Calculated properties

r2SCAN+rVV10 predicts that Ba₂OI₂ in Ibam, no. 72 has a volumetric mass density of 5.10 g/cc, an E_compound − E_competing phases of -40 meV/atom and a cohesive energy of 4.55 eV/atom. DFT-r2SCAN gives AuMoNb₂ in Ama2, no. 40 a magnetic moment of 0.0 μ_B/atom. DFT-PBE predicts that ordered CuIn₀.₅Al₀.₅O₂ in P3̄m1, no. 164 has a bulk modulus B_0 of 138 GPa. r2SCAN+U gives Fe₄Ac₃NdO₁₂ in P4₂/mmc, no. 131 an E_f of -2.8 eV/atom. DFT-r2SCAN predicts that MnNiBa₂O₆ in R3̄m, no. 166 has a volumetric mass density of 6.36 g/cc, an E_compound − E_competing phases of 72 meV/atom, a cohesive energy of 5.12 eV/atom and a DOS at E_F of 0.35 per eV per atom. a learned potential, harmonic, on a structure that the potential relaxed and DFT didn't predicts that AuBaHTe in R3m, no. 160 (element: Ba) has a lowest zone-center optical phonon frequency (MLIP, imaginary shown as negative) of 61 cm⁻¹, a highest zone-centre mode wavenumber from an ML force field neglecting LO/TO splitting of 2009 cm⁻¹, a lowest phonon frequency at cell-doubling wavevectors from a machine-learning potential (negative if imaginary) of -16 cm⁻¹, a largest imaginary phonon frequency from a machine-learning potential (given as negative, 0 if none) of -16 cm⁻¹ and an upper limit of the phonon spectrum predicted by an ML potential of 2037 cm⁻¹. HSEsol predicts that a 2D slab of tungsten disulphide (WS₂) (two layers, turned 180°, S over W) has an electron affinity χ of 3.8 eV. r2SCAN+rVV10 predicts that GaPbI₅ in I4̄, no. 82 has a magnetic moment of 0.0 μ_B/atom. DFT-r2SCAN predicts that CdHgMgY in F4̄3m, no. 216 has a magnetic moment of 0.0 μ_B/atom. Experiment gives PbSe (Fm-3m) at ambient pressure a shear modulus of 25.3 GPa (300 K, ultrasonic pulse-echo) and a Young's modulus of 64.3 GPa (polycrystal, PECS sintered, resonant ultrasound spectroscopy). Experiment gives PbSe (rock salt, Fm-3m) at ambient pressure a C11 of 123.7 GPa (298 K), a C12 of 19.3 GPa (298 K), a C44 of 16.42 GPa (195.8 K) and a Poisson's ratio of 0.29 (ultrasonic sound velocity). PET-OMAD-S (machine-learned potential) gives rock-salt PbSe in Fm-3m (at 4 GPa) a Voigt–Reuss–Hill shear modulus of 24.30 GPa, a VRH-averaged elastic modulus E of 64.95 GPa, an elastic constant C11 of 172.2 GPa, an elastic constant C12 of 12.97 GPa, an elastic constant C44 of 7.74 GPa and a Hill-averaged Poisson ratio of 0.336. EDIP (force field) predicts that 3C-SiC in F-43m (+0.8% uniaxial strain along [110]) has an E(ε) − E(0) of 0.781 meV/atom and a uniaxial stress (tension positive) of 2.997 GPa. DFT-PBE gives B2 CaCd in Pm-3m a V/N of 28 Å³/atom.